We ran r2SCAN+U on Fr2LiCeBr6 [Fm-3m, No. 225] and found that its unit cell volume (40 atoms) is 1455 Å³ and its volume per atom is 36.38 Å³.
We ran r2SCAN on Fe2Co5Si [Pbam, No. 55] and found that its unit cell volume is 175.7 Å³ and its number of atoms in the cell is 16.
We ran PBEsol on PtRu3 [Pm-3m, No. 221] and found that its unit cell volume is 54.80 Å³ and its number of atoms in the cell is 4.
When Pt7Zn [Fm-3m, No. 225] is calculated with r2SCAN, the unit cell volume is 481.3 Å³, the number of atoms in the cell is 32 and the volume per atom is 15.04 Å³.
We ran r2SCAN+U on CuFe(PO4)2 [P21/m, No. 11] and found that its unit cell volume is 288.5 Å³ and its number of formula units Z is 2.
When HfSi5N8 [Pm, No. 6] is calculated with PBEsol, the unit cell volume (14 atoms) is 161.2 Å³.
When BaAg2HfSe4 [I222] is calculated with PET-OMAD-S (machine-learned potential), the unit cell volume (Z = 2) is 431.2 Å³ and the volume per atom is 26.95 Å³.
We ran r2SCAN+U on BeCr2O4 [Fd-3m] and found that its unit cell volume (Z = 8) is 496.2 Å³.